At the CHGNet 0.3.0+D3(BJ) (machine-learned potential) level, ordered In<sub>0.75</sub>Ga<sub>0.25</sub>Se in #8 shows a cell volume V of 441.9 Å³ and a number of atoms in the cell of 16.
At the TM level, FeIrMnGa in F-43m shows a cell volume (Z = 4) of 208.0 Å³ and a volume per atom of 13.00 Å³.
According to DFT-HSE06, SbTeO in #139 has a volume of the unit cell of 262.2 Å³ and a number of atoms in the cell of 12.
At the RPBE level, RbSe4I in F-43m shows a unit cell volume of 1307 Å³ and a number of atoms in the cell of 24.
According to r2SCAN+rVV10, Nb<sub>3</sub>WSe<sub>8</sub> in #194 has a unit cell volume (Z = 2) of 519.6 Å³ and a volume per atom of 21.65 Å³.
At the DFT-PBEsol level, PdCuAu<sub>3</sub> in #8 shows a cell volume V of 156.8 Å³, a number of atoms in the cell of 10 and a volume per atom of 15.68 Å³.
According to DFT-PBEsol, Cr<sub>5</sub>Te<sub>4</sub> in #87 has a cell volume V (Z = 2) of 329.5 Å³.
According to SevenNet-l3i5 (machine-learned potential), PtNiSi<sub>2</sub> in #26 has a cell volume V of 109.4 Å³ and a number of atoms in the cell of 8.
According to DFT-PBEsol, PdSiP<sub>2</sub> in #46 has a unit cell volume (32 atoms) of 575.1 Å³ and a volume per atom of 17.97 Å³.
According to DFT-PBE, GaAlV2O8 in Cm has a volume of the unit cell (24 atoms) of 274.8 Å³.
At the r2SCAN+rVV10 level, Ag2RuBr4F2 in C2/m shows a volume of the conventional unit cell of 389.5 Å³ and a number of atoms in the cell of 18.
At the SevenNet-l3i5 (machine-learned potential) level, Cu<sub>2</sub>Bi<sub>2</sub>HfO<sub>4</sub>S<sub>2</sub> in #69 shows a volume of the conventional unit cell of 639.4 Å³, a number of formula units Z of 4 and a volume per atom of 14.53 Å³.
At the PET-MAD-S 1.6+D3(BJ) (machine-learned potential) level, AgInS<sub>2</sub> in #12 shows a volume of the conventional unit cell (Z = 2) of 189.0 Å³ and a volume per atom of 23.63 Å³.
According to TPSS, In<sub>7</sub>Sn in #187 has a unit cell volume (8 atoms) of 212.1 Å³.
At the DFT-r2SCAN level, Zr<sub>4</sub>BN in #74 shows a conventional cell volume (Z = 4) of 423.1 Å³.
At the DFT-HSE06 level, BaSrCa2Ni4Si4 in I4mm shows a cell volume V of 539.7 Å³ and a number of formula units Z of 2.